{"formula": "intermetallic BaRhAl6", "sg": "#123", "xc": "r2SCAN meta-GGA", "Bader volume averaged over Ba sites [Å3]": 25.8, "Bader volume averaged over Rh sites [Å3]": 35.4, "Bader volume averaged over Al sites [Å3]": 17.1}
{"formula": "alpha-FeMoO4", "sg": "#12", "xc": "r²SCAN+U", "Bader volume averaged over Fe sites [Å3]": 9.4, "Bader volume averaged over Mo sites [Å3]": 9.3, "Bader volume averaged over O sites [Å3]": 14.2}
{"formula": "intermetallic Ca2Pd3Ga4Al", "sg": "#115", "xc": "r2SCAN meta-GGA", "Bader volume averaged over Ca sites [Å3]": 14.0, "Bader volume averaged over Pd sites [Å3]": 24.0, "Bader volume averaged over Ga sites [Å3]": 19.2, "Bader volume averaged over Al sites [Å3]": 12.1}
{"formula": "Mg2Pt3CuSi4 (magnesium platinum copper silicide)", "sg": "#115", "xc": "r2SCAN meta-GGA", "Bader volume averaged over Mg sites [Å3]": 6.3, "Bader volume averaged over Pt sites [Å3]": 27.0, "Bader volume averaged over Cu sites [Å3]": 13.0, "Bader volume averaged over Si sites [Å3]": 13.0}
{"formula": "CaHf(PO4)2", "sg": "#62", "xc": "r2SCAN meta-GGA", "Bader volume averaged over Ca sites [Å3]": 12.4, "Bader volume averaged over Hf sites [Å3]": 9.8, "Bader volume averaged over P sites [Å3]": 2.7, "Bader volume averaged over O sites [Å3]": 15.5}
{"formula": "BiCuP2Se6", "sg": "#148", "xc": "r²SCAN+rVV10", "Bader volume averaged over Bi sites [Å3]": 24.2, "Bader volume averaged over Cu sites [Å3]": 16.8, "Bader volume averaged over P sites [Å3]": 15.2, "Bader volume averaged over Se sites [Å3]": 30.1}
{"formula": "Ti3PdAu", "sg": "I4mm", "xc": "r2SCAN meta-GGA", "Bader volume averaged over Ti sites [Å3]": 13.9, "Bader volume averaged over Pd sites [Å3]": 19.7, "Bader volume averaged over Au sites [Å3]": 21.8}
{"formula": "MgSe (magnesium selenide)", "sg": "#223", "xc": "r²SCAN+rVV10", "Bader volume averaged over Mg sites [Å3]": 7.1, "Bader volume averaged over Se sites [Å3]": 49.5}